Computed values

Task: estimate the r2SCAN+rVV10 result for C12H12Ag2N8Zn (P-42_1c).
Answer: hydrostatic bulk modulus 22.1 GPa

Q: What does HISS give for Ru2Y2Tb3O12 (C2/m)?
A: The net magnetic moment is 1.1 μB per atom.

Q: What does HSE06 give for tantalum heminitride (Ta2N) (P6_3/mmc) (on the lattice of Mo2N)?
A: The lowest optical phonon at the zone centre (negative if imaginary) is 42.02 cm⁻¹.

Task: estimate the r2SCAN+rVV10 with HSE06 band edges result for a lanthanum tristannide (111) contact to zinc oxide (0001)A (remark: this method failed a lab check: a barrier's change between two metals on one substrate).
Answer: electron barrier -0.0700 eV and hole barrier 2.59 eV

Q: What does r2SCAN give for IrLi2O4 (C2/m)?
A: The net magnetic moment is 0.0 μB per atom.

Task: estimate the r2SCAN result for Sn2Na2Se5 (Pbca).
Answer: net magnetic moment 0.0 μB per atom

Task: estimate the r2SCAN+rVV10 result for K6(O2)Br4 (R-3c).
Answer: density 2.66 g/cm³, energy above competing phases 95 meV/atom and cohesive energy 3.06 eV/atom

Q: What does HSE06 give for KC2O4N5·2H2O (P1)?
A: The calculated band gap is 3.8 eV.

Task: estimate the Boltzmann equation in PET-OMat, on a structure that the potential relaxed and DFT didn't result for WTa2EuS6 (P-6) (temperature: 300).
Answer: share of the lattice thermal conductivity that is tunnelling between modes at 300 K by the Boltzmann equation in a learned potential 0.52 %, share of the heat-carrying phonons' scattering that is by four-phonon collisions at 300 K by the Boltzmann equation in a learned potential 6.1 %, free path beyond which half of the heat is carried at 300 K by the Boltzmann equation in a learned potential 80.0 nm, lattice thermal conductivity along a at 300 K by the Boltzmann equation in a learned potential 15.47 W/(m K), lattice thermal conductivity along b at 300 K by the Boltzmann equation in a learned potential 15.47 W/(m K) and lattice thermal conductivity along c at 300 K by the Boltzmann equation in a learned potential 4.41 W/(m K)

Task: estimate the r2SCAN shifted to the HSE06 gap result for Na2Al2SnS6 (C2/m).
Answer: onset of direct absorption at 1 per μm 3.29 eV, calculated onset above band gap 0.66 eV, onset of direct absorption at 10 per μm 3.55 eV, direct absorption at 589 nm 0.00 per μm and efficiency of an ideal solar cell 0.5 μm thick by direct absorption 2.8 %

Q: What does r2SCAN+rVV10 give for ZnGaAlTe4 (I-4)?
A: The energy above hull is 1 meV/atom, the cohesive energy is 3.14 eV/atom, the density is 5.27 g/cm³ and the formation energy with spin-orbit coupling is -0.489 eV/atom.

Q: What does HSE06 give for As2S5 (Fdd2)?
A: The mean electron effective mass is 0.93 electron masses.

Task: estimate the HSE06 result for LiCaTa2O6F (Imma).
Answer: calculated least direct gap 5.70 eV, calculated band gap with spin-orbit coupling 5.28 eV and calculated least direct gap with spin-orbit coupling 5.53 eV

Q: What does r2SCAN+rVV10 give for PdHg(101) grown on SrZnF4(101) (remark: this method failed a lab check: work of separation)?
A: The work of separation is 0.64 J/m².

Q: What does r2SCAN+rVV10 shifted to the HSE06 gap give for dibismuth triselenide (Bi2Se3) (P-3m1)?
A: The refractive index at long wavelengths is 3.90, the electronic permittivity is 15.2, the refractive index at 589 nm is 5.40, the birefringence at long wavelengths is 0.196, the birefringence at 589 nm is 1.024 and the onset of direct absorption at 1 per μm is 1.38 eV.
Experimentally, Bi2Se3 (R-3m) has an electronic permittivity of 29 (in the basal plane).

Q: What does r2SCAN give for ZrHf3O (Pm-3m)?
A: The formation energy is -1.1 eV per atom.

Q: What does r2SCAN+rVV10 give for C5H12MgN2O9 (P-1)?
A: The distance to the next valence band is 0.32 eV.

Q: What does HSE06 give for Cl on the O site in tetragonal perovskite barium metatitanate (site 1b at 0.5 0.5 0.04) (remark: further charges may be stable; By its imaginary polar vibration the perfect crystal would distort at 0 K, and these numbers are for the undistorted form)?
A: The zero phonon line (hole capture at charge 0) is 3.13 eV, the relaxation energy (hole capture at charge 0) is 0.71 eV, the mean phonon energy (hole capture at charge 0) is 81 meV, the lower bound on the Huang Rhys factor (hole capture at charge 0) is 8.8, the classical barrier to nonradiative capture (hole capture at charge 0) is 2.05 eV and the emission peak if radiative (hole capture at charge 0) is 2.42 eV.

Q: What does r2SCAN give for Cd2P3Cl (C2/c) (at 600 K)?
A: The median free path (heat carriers) is 15 nm, the median speed (heat carriers) is 2.0 km/s and the median lifetime (heat carriers) is 6.7 ps.

Q: What does MACE-MPA-0 (machine-learned potential) give for ZnSc2GeN4 (I-4) (+0.8% biaxial strain in the (110) plane)?
A: The volume is 13 Å³ per atom.

Task: estimate the r2SCAN+rVV10 shifted to the HSE06 gap result for Mg4FrP3 (P4/mmm).
Answer: calculated onset above band gap 0.91 eV, onset of direct absorption at 10 per μm 3.39 eV, direct absorption at 589 nm 0.014 per μm and efficiency of an ideal solar cell 0.5 μm thick by direct absorption 9.1 %

Task: estimate the HSE06 result for GaCuSTe (Cc).
Answer: volume 23 Å³ per atom

Task: estimate the r2SCAN result for PtSeTe (P3m1).
Answer: density of states within about 0.4 eV of the Fermi level 0.328 states/eV per atom

Q: What does r2SCAN+rVV10 give for Mo2V2O11 (R-3m)?
A: The field gradient Vzz (V) is 1.27 ×10²¹ V/m², the field gradient's asymmetry (V) is 0.00, the quadrupole coupling size (V) is 1.60 MHz, the highest NQR line (V) is 0.343 MHz, the field gradient Vzz (Mo) is -3.93 ×10²¹ V/m² and the field gradient's asymmetry (Mo) is 0.00.

Task: estimate the r2SCAN+rVV10 result for InEuBr3 (Cmcm).
Answer: site moments (Eu) 6.88 μB

Q: What does r2SCAN give for YbSiO3 (Pm-3m)?
A: The mean Bader charge (Yb) is 1.61 e, the mean Bader charge (Si) is 3.33 e and the mean Bader charge (O) is -1.65 e.

Task: estimate the r2SCAN result for ZnY4N2S (P-6m2).
Answer: resistivity times mean free path along worst axis 330 ×10⁻¹⁶ Ω m²

Q: What does HSE06 give for Cr3Mn3Sb2O16 (Cm)?
A: The calculated band gap is 0.9 eV.

Q: What does revPBE, under hydrostatic pressure give for scheelite-type barium tungsten oxide?
A: The bulk modulus is 48 GPa.
In experiments on it, the bulk modulus is 57 GPa.

Q: What does r2SCAN give for RbAuI4O12 (C2)?
A: The elastic constant (C11) is 49.1 GPa, the elastic constant (C12) is 10.7 GPa, the elastic constant (C13) is 8.8 GPa, the elastic constant (C22) is 26.3 GPa, the elastic constant (C23) is 15.4 GPa and the elastic constant (C33) is 51.5 GPa.

Task: estimate the r2SCAN result for Ac2SeTeCl2 (P-3m1).
Answer: volume 30 Å³ per atom

Q: What does r2SCAN give for CaLa2PtN (P4/mmm)?
A: The volume is 24 Å³ per atom.